First-principles data

When LaPd2Zn in No. 62 is calculated with r2SCAN, the magnetic moment is 0.00 μB/formula unit.
We ran PBE on Ba3AlS4Cl in No. 140 and found that its magnetic moment is 0.00 μB/formula unit.